First-principles data

- Ba2CaMoO6 [Fm-3m], holes: r2SCAN+SOC thermoelectric power at 600 K and a carrier density of 1e+18 cm⁻³ 828 μV/K, thermoelectric power at 600 K and a carrier density of 1e+19 cm⁻³ 630 μV/K, thermoelectric power at 600 K and a carrier density of 1e+20 cm⁻³ 431 μV/K, thermoelectric power at 600 K and a carrier density of 1e+21 cm⁻³ 234 μV/K